Calculations on HfSiC2 (R3m) with PBEsol yield a volume of the conventional unit cell (hexagonal axes, 12 atoms) of 156.4 Å³.
With r²SCAN, we obtain for Au2AgBa8N (Cmmm) a volume of the conventional unit cell (24 atoms) of 1070 Å³ and a volume per atom of 44.59 Å³.
With r²SCAN, we obtain for Al4N2AsSb (P-4m2) a volume of the conventional unit cell of 132.3 Å³ and a number of formula units Z of 1.
Calculations on MgNaBO3 (C2/c) with r2SCAN+rVV10 yield a volume of the conventional unit cell (24 atoms) of 234.7 Å³.
Calculations on Zr2ScKO6 (Pmm2) with MACE-MPA-0 (machine-learned potential) yield a volume of the conventional unit cell (Z = 1) of 149.1 Å³.
With r2SCAN+rVV10, we obtain for Ru2P2S (Pnnm) a volume of the conventional unit cell (20 atoms) of 315.8 Å³.
With LDA, we obtain for YCl (R-3m) a volume of the conventional unit cell (hexagonal axes) of 305.0 Å³ and a number of atoms in the cell of 12.
Calculations on Sb5O7I (P21/c) with B3LYP yield a volume of the conventional unit cell of 1214 Å³ and a number of atoms in the cell of 52.
Calculations on Hg7In2Te10 (P-4m2) with PBE yield a volume of the conventional unit cell of 717.2 Å³ and a number of atoms in the cell of 19.
Calculations on PbHfSr2O6 (Fm-3m) with revPBE yield a volume of the conventional unit cell of 606.6 Å³ and a number of formula units Z of 4.
Calculations on BiSnRh2 (P21/c) with r²SCAN yield a volume of the conventional unit cell (Z = 4) of 313.1 Å³.
Calculations on GaTa3C2 (P63/mmc) with r²SCAN yield a volume of the conventional unit cell (12 atoms) of 157.2 Å³.
With r²SCAN, we obtain for AuYGe (P-62m) a volume of the conventional unit cell of 183.7 Å³, a number of atoms in the cell of 9 and a volume per atom of 20.41 Å³.
Calculations on α-Ta2C (P-3m1) with LDA yield a volume of the conventional unit cell (3 atoms) of 40.10 Å³.
With PBEsol, we obtain for BiPd6Pm (Fm-3m) a volume of the conventional unit cell (Z = 4) of 544.3 Å³ and a volume per atom of 17.01 Å³.
Calculations on AlPt6Mn (P4/mmm) with r²SCAN yield a volume of the conventional unit cell of 118.7 Å³ and a number of atoms in the cell of 8.
Calculations on GeSi9 (I-4m2) with PBEsol yield a volume of the conventional unit cell of 405.2 Å³ and a number of formula units Z of 2.
With MS2, we obtain for yellow-phase CsSnI3 (Pnma) a volume of the conventional unit cell (Z = 4) of 911.0 Å³ and a volume per atom of 45.55 Å³.
With PET-MAD-S 1.6 (machine-learned potential), we obtain for TiHfCN (Pmma) a volume of the conventional unit cell (8 atoms) of 88.29 Å³.
With HSE06+D3, we obtain for YInTeSe (R3m) a volume of the conventional unit cell (hexagonal axes, 12 atoms) of 352.2 Å³.
Calculations on HfCu2Ba2Se3S2 (C2/m) with HISS yield a volume of the conventional unit cell of 484.6 Å³ and a number of formula units Z of 2.
With r²SCAN, we obtain for URb2O4 (I4/mmm) a volume of the conventional unit cell of 265.4 Å³ and a number of formula units Z of 2.
With SevenNet-0+D3(BJ) (machine-learned potential), we obtain for GaIn2BNP3 (P1) a volume of the conventional unit cell of 139.5 Å³ and a number of formula units Z of 1.
With r²SCAN, we obtain for ThS2O8 (I-4m2) a volume of the conventional unit cell (22 atoms) of 297.4 Å³.